Computed values

dicesium manganese tetrachloride [I4/mmm] | r2SCAN+U+rVV10 fit to orders, Monte Carlo | Néel point from a spin-model fit to magnetic orders 41 K; vs measured: Néel temperature = 52 K (tetragonal)
CsCoF4 [P4/mmm] | r2SCAN+U fit to orders, Monte Carlo | Néel point from a spin-model fit to magnetic orders 251 K
kotoite-type trinickel diborate, transition: Néel | r2SCAN+U fit to orders, Monte Carlo | Néel point from a spin-model fit to magnetic orders 25 K; vs measured: Néel temperature = 49 K (orthorhombic)
alpha-iron sesquioxide, transition: Néel | r2SCAN+U fit to orders, Monte Carlo | Néel point from a spin-model fit to magnetic orders 785 K; vs measured: Néel temperature = 675 °C (hematite (α))
Ba3Mn4As2P4 [Pmm2], transition: Néel | r2SCAN fit to orders, Monte Carlo | Néel point from a spin-model fit to magnetic orders 385 K
MnPdF6 [R-3] | r2SCAN+U fit to orders, Monte Carlo | Néel point from a spin-model fit to magnetic orders 62 K
Tl3OsO5 [Pmma], transition: Néel | r2SCAN fit to orders, Monte Carlo | Néel point from a spin-model fit to magnetic orders 47 K
ZnMnCrO4 [C2/c], transition: Néel | r2SCAN fit to orders, Monte Carlo | Néel point from a spin-model fit to magnetic orders 138 K
Co2CrCl6 [Pnnm], transition: Néel | r2SCAN+U+rVV10 fit to orders, Monte Carlo | Néel point from a spin-model fit to magnetic orders 121 K
CsFeO2 [Pca21], transition: Néel | r2SCAN+U fit to orders, Monte Carlo | Néel point from a spin-model fit to magnetic orders 830 K
rhombohedral lanthanum orthoferrite, transition: Néel | r2SCAN fit to orders, Monte Carlo | Néel point from a spin-model fit to magnetic orders 812 K; vs measured: LaFeO3 (Pnma): Néel temperature = 750 K (thermomagnetic analysis)
molybdenum(III) fluoride [R-3c], transition: Néel | r2SCAN fit to orders, Monte Carlo | Néel point from a spin-model fit to magnetic orders 135 K; vs measured: Néel temperature = 185 K (NMR)
brownmillerite-type Sr2Fe2O5 [Ima2] | r2SCAN+U fit to orders, Monte Carlo | Néel point from a spin-model fit to magnetic orders 596 K; vs measured: Néel temperature = 700 K
LiTlCoS2 [Imma], transition: Néel | r2SCAN fit to orders, Monte Carlo | Néel point from a spin-model fit to magnetic orders 144 K
RbNiO2 [Pna21], transition: Néel | r2SCAN+U fit to orders, Monte Carlo | Néel point from a spin-model fit to magnetic orders 624 K
cubic perovskite potassium manganese trifluoride, transition: Néel | r2SCAN+U fit to orders, Monte Carlo | Néel point from a spin-model fit to magnetic orders 88 K; vs measured: Néel temperature = 88 K (neutron scattering)